LiFeAs [P4/nmm] | r²SCAN | net moment: 0.00 μB per atom
Ga₃InAs₄ [P-43m], temperature: 300 | Boltzmann equation in PET-MAD, on a structure that the potential relaxed and DFT didn't | share of the lattice thermal conductivity that is tunnelling between modes at 300 K by the Boltzmann equation in a learned potential: 0.99 % | share of the heat-carrying phonons' scattering that is by four-phonon collisions at 300 K by the Boltzmann equation in a learned potential: 11.7 % | free path beyond which half of the heat is carried at 300 K by the Boltzmann equation in a learned potential: 180.2 nm | lattice thermal conductivity along a at 300 K by the Boltzmann equation in a learned potential: 21.04 W/(m K) | lattice thermal conductivity along b at 300 K by the Boltzmann equation in a learned potential: 21.04 W/(m K) | lattice thermal conductivity along c at 300 K by the Boltzmann equation in a learned potential: 21.04 W/(m K)